Simulation summary

Formula & Symmetry & System & Functional & Remark & Result \\
\hline
Mo2TiTa & P2/m, No. 10 & with the lattice vectors of TaWMo2 & GGA-PBEsol & - & average nearest-neighbor distance ⟨d_NN⟩ 2.726 Å; mean bond length between the Ti site and its 8 nearest neighbours 2.742 Å \\
AlRu2Mo3 & P4/mmm, No. 123 & with the lattice vectors of Ta3Ru2Al & GGA-PBEsol & - & average nearest-neighbor distance ⟨d_NN⟩ 2.729 Å; mean bond length between the Mo site and its 12 nearest neighbours 2.840 Å \\
ZnMgTe2 & P3m1, No. 156 & +2.4% biaxial (0001) strain at constant perpendicular cell length & GGA-PBEsol & - & average nearest-neighbor distance ⟨d_NN⟩ 2.714 Å; minimum distance from Mg to its nearest neighbors 2.781 Å; longest Mg–neighbour distance in the first coordination sphere 2.827 Å \\
SrSb & P-62m & - & GGA-PBEsol & doubtful: the k-mesh, or the interpolation on it, may be too coarse & average nearest-neighbor distance ⟨d_NN⟩ 3.209 Å; lattice parameter a 8.836 Å; unit cell dimension c 6.386 Å; average distance from the Sb site to its first coordination shell 3.068 Å \\
TiZrSi2 & P21/m, No. 11 & (0 1 0) surface plane, 7.4 Å thick film & GGA-PBE & - & average nearest-neighbor distance ⟨d_NN⟩ 2.512 Å; separation of the film's two opposite outermost atomic planes 5.757 Å; minimum atomic pair distance r_min 2.387 Å \\
antiperovskite InSc3C & Pm-3m, No. 221 & with the lattice vectors of Sc3AlC & GGA-PBEsol & - & average nearest-neighbor distance ⟨d_NN⟩ 2.421 Å; mean bond length between the In site and its 12 nearest neighbours 3.162 Å \\
CdSe2 & Pa-3, No. 205 & with the lattice vectors of CuSe2 & GGA-PBEsol & - & average nearest-neighbor distance ⟨d_NN⟩ 2.375 Å; mean bond length between the Cd site and its 6 nearest neighbours 2.542 Å \\
Hf2Si & I4/mcm, No. 140 & with the lattice vectors of Hf2Ge & GGA-PBEsol & - & average nearest-neighbor distance ⟨d_NN⟩ 2.740 Å; mean bond length between the Si site and its 10 nearest neighbours 2.763 Å \\